[GW (G0W0 from r2SCAN)] InAlN2 in Pmc21: calculated bandgap energy = 2.81 eV [measured: Al0.5In0.5N (alloy, wurtzite, P63mc): optical gap = 2.56 eV (film, sputtered on sapphire, degenerate n-type 10^20-10^21 cm-3, Burstein-Moss shifted)]
[r2SCAN meta-GGA] monoclinic Sc8Cu2Ag in C2/m: calculated bandgap energy = 0.00 eV